Simulation summary

r²SCAN+U predicts that SrMn2F6 (P-31m) (remark: the magnetic order is undecided) has a largest atomic moment of 4.27 μB, a magnetisation of 0.85 T and a lead of parallel spins over the best other order of 0.0 meV per magnetic atom.
r²SCAN gives Pb2Ru2O7 (Ima2) a largest atomic moment of 1.14 μB and a magnetisation of 0.00 T.
r²SCAN gives Co5CdIn10 (Pm) (remark: the magnetic order is undecided) a largest atomic moment of 1.56 μB, a magnetisation of 0.18 T, a size of the spin polarisation at Fermi level of 57 % and a lead of parallel spins over the best other order of 3 meV per magnetic atom.
r²SCAN gives V9Te8 (P3m1) a largest atomic moment of 2.62 μB and a magnetisation of 0.15 T.
r²SCAN+rVV10 gives Ag2MnSe3S (P3m1) a largest atomic moment of 4.17 μB, a magnetisation of 0.00 T, a size of the spin polarisation at Fermi level of 0.00 % and a lead of parallel spins over the best other order of -14 meV per magnetic atom.
r²SCAN gives Zr5Cu4 (I4/mmm) (remark: the magnetic order is undecided) a largest atomic moment of 0.42 μB, a magnetisation of 0.00 T, a size of the spin polarisation at Fermi level of 0.00 % and a lead of parallel spins over the best other order of -2 meV per magnetic atom.
r²SCAN gives NiTi4S8 (C2/m) a largest atomic moment of 0.98 μB, a magnetisation of 0.00 T, a size of the spin polarisation at Fermi level of 0.00 % and a lead of parallel spins over the best other order of -7 meV per magnetic atom.
r²SCAN+U gives Cu3NiO5 (P-1) a largest atomic moment of 1.61 μB, a magnetisation of 0.00 T and a lead of parallel spins over the best other order of -49.3 meV per magnetic atom.
r²SCAN+U predicts that Ca16AlMo15O48 (P-1) (remark: the magnetic order is undecided) has a largest atomic moment of 1.11 μB and a magnetisation of 0.04 T.
r²SCAN gives K2Ni2(PO4)3 (P212121) (remark: the magnetic order is undecided) a largest atomic moment of 0.96 μB and a magnetisation of 0.00 T.
r²SCAN+U predicts that LiFeAl4O8 (F-43m) has a largest atomic moment of 3.88 μB, a magnetisation of 0.00 T and a lead of parallel spins over the best other order of -19 meV per magnetic atom.
r²SCAN+rVV10 predicts that K2CuTiO4 (P-4n2) (remark: the magnetic order is undecided) has a largest atomic moment of 0.66 μB, a magnetisation of 0.09 T and a lead of parallel spins over the best other order of 0.0 meV per magnetic atom.
r²SCAN gives LiCoNi2 (Fm-3m) a largest atomic moment of 2.10 μB, a magnetisation of 0.84 T, a size of the spin polarisation at Fermi level of 82 % and a lead of parallel spins over the best other order of 28.9 meV per magnetic atom.
r²SCAN gives HoNi6Pt24Pb (P4/mmm) (remark: 4f moments left out) a largest atomic moment of 1.22 μB, a magnetisation of 0.00 T, a size of the spin polarisation at Fermi level of 0.00 % and a lead of parallel spins over the best other order of -38 meV per magnetic atom.
r²SCAN predicts that TiMn2 (Cmcm) has a largest atomic moment of 2.81 μB, a magnetisation of 0.51 T and a size of the spin polarisation at Fermi level of 10 %.
r²SCAN predicts that Ca3Al (Pm-3m) has a largest atomic moment of 0.27 μB, a magnetisation of 0.08 T, a size of the spin polarisation at Fermi level of 41 % and a lead of parallel spins over the best other order of 20 meV per magnetic atom.